Within DFT (r2SCAN), Mo5V5W2 in C2/m is found to have an interband part of Im ε(ω) at a photon energy of 0.5 eV of 108, an interband part of Im ε(ω) at a photon energy of 0.75 eV of 57, an interband part of Im ε(ω) at a photon energy of 1 eV of 42, an interband part of Im ε(ω) at a photon energy of 1.25 eV of 38, an interband part of Im ε(ω) at a photon energy of 1.5 eV of 33 and an interband part of Im ε(ω) at a photon energy of 2 eV of 27.
NbWSe2Te2 in P-6m2 was studied in TASK, where its electronic DOS in a window of about ±0.2 eV centered on the Fermi energy equals 0.621 states/eV per atom.
Within r2SCAN+rVV10 with HSE06 band edges, HfSeS on antimonene is found to have a CBO (HfSeS relative to antimonene) of -1.18 eV.
α-MoB-type tungsten monoboride (112) covered by silver(001) was studied in r2SCAN+rVV10, where its work of separation equals 2.26 J/m2, its W_ad (capped at 2γ_metal) equals 2.26 J/m2, its θ_c equals 42 degrees and its separation between the metal and substrate slabs equals 2.04 Å.
Within DFT (r2SCAN), Cu2RhY4Zn in R-3m is found to have an interband part of Im ε(ω) at a photon energy of 3 eV of 9.3 and an interband part of Im ε(ω) at a photon energy of 5 eV of 8.9.
Ba3CuAg2O6 in C2/m was studied in MACE-MPA-0 (machine-learned potential), where its shear sound speed (polycrystalline) equals 2.599 km s⁻¹ and its Debye temperature derived from elastic moduli equals 335.1 K.
Within DFT (r2SCAN), Ca4CrN4 in P-1 is found to have an energy offset ΔE to the next same-spin valence band of 0.02 eV.
Sc4Se3Sn in I4/mmm was studied in DFT (r2SCAN), where its zz component of the Sn electric-field-gradient tensor in its principal axis system equals -0.91 ×10²¹ V/m² and its EFG asymmetry (Sn) equals 0.00.
stannite Cu2HgSiTe4 was studied in HSE06+SOC, where its undoped thermopower at 600 K with ∇T along a equals -302 μV K⁻¹, its undoped thermopower at 900 K with ∇T along a equals -226 μV K⁻¹, its undoped thermopower at 600 K with ∇T along c equals -103 μV K⁻¹ and its undoped thermopower at 900 K with ∇T along c equals -60 μV K⁻¹.
Within DFT (PBEsol), the (100) surface of TiNb2As in I-4 (10.2 Å film) is found to have an E_vac − E_F of 3.9 eV.
GaNbO4 in I4_1md was studied in DFT (r2SCAN), where its theoretical direct gap E_g^dir equals 2.38 eV.
Measurements on TlBiS2 (R-3m) find a band gap of 0.4 eV. Within DFT (r2SCAN), TlBiS2 in P-1 (no spin) is found to have a theoretical direct gap E_g^dir of 1.36 eV.